Compound; Symmetry; System; Theory; Result
Sb2SO6; Ccce; -; PBEsol; median energy of the optical transitions 5.932 eV
Ga2AlB2N5; Imm2, orthorhombic; shear strain of +1.8% between the [010] and [001] directions; r2SCAN; "median energy of the optical transitions 9.746 eV; energy relative to the unstrained cell 2.026 meV/atom; shear stress 4.101 GPa"